TlNaBr₂ (R3̄m) by r²SCAN+rVV10 -> mean electron mass 0.55 electron masses
ordered In₀.₄Al₀.₆As₀.₆Sb₀.₄ (Imm2) by r2SCAN -> mean electron mass 0.09 electron masses
Ba3Ga2Ge4O14 (P321) by r2SCAN -> mean electron mass 0.38 electron masses
C₂₀H₁₆ (P1̄), 3 GPa by HSE06+D3 (remark: doubtful) -> mean electron mass 3.16 electron masses
Ba4AsTe2I (I4/mmm) by r2SCAN -> mean electron mass 0.37 electron masses
InGaAl2Sb2As2 (Cm) by LDA (remark: doubtful: the gap is so narrow that the bands may be inverted) -> mean electron mass 0.04 electron masses
C₁₂H₂₁CuN₂Si (P1̄) by r²SCAN+rVV10 -> mean electron mass 3.30 electron masses
HgCr2O4 (I41/amd) by PBEsol (remark: doubtful: the gap is so narrow that the bands may be inverted) -> mean electron mass 0.55 electron masses
SnGe₂Se₃ (P2₁/m) by r²SCAN+rVV10 -> mean electron mass 0.15 electron masses
ordered In₀.₂Al₀.₄Ga₀.₄As (Imm2) by PBEsol -> mean electron mass 0.05 electron masses
Ta₆Ca₄O₁₉ (I23) by r2SCAN -> mean electron mass 0.69 electron masses
ZrDyLiS₄ (Imma) by r2SCAN -> mean electron mass 0.56 electron masses
NiFe2Cl8 (C2/m) by r²SCAN+U+rVV10 -> mean electron mass 19.00 electron masses
Ca2TaN3 (Cmc21) by r2SCAN -> mean electron mass 0.56 electron masses
AgAl(SeO4)2 (P-3) by r2SCAN -> mean electron mass 0.48 electron masses
C₁₁H₉FN₂O₃ (P1̄) by r²SCAN+rVV10 -> mean electron mass 7.90 electron masses
Th₃P₂N₂ (R3̄m) by r2SCAN -> mean electron mass 0.75 electron masses
monoclinic HfO₂, strained +4.5% in shear between [010] and [001] by r2SCAN -> mean electron mass 1.42 electron masses
AuAgF₃ (Pmmn) by r2SCAN -> mean electron mass 0.54 electron masses
InGa2I3 (I4/mmm) by r²SCAN+rVV10 -> mean electron mass 0.32 electron masses
DyTb₂Rb₃O₆ (C2/m) by r2SCAN -> mean electron mass 0.59 electron masses
AlSiO3 (P-31m) by r2SCAN (remark: doubtful) -> mean electron mass 2.42 electron masses
K4F3Br (Pmmm) by vdW-DF-cx -> mean electron mass 0.50 electron masses
LiB₅O₉H₂ (P2₁/c) by r2SCAN -> mean electron mass 0.63 electron masses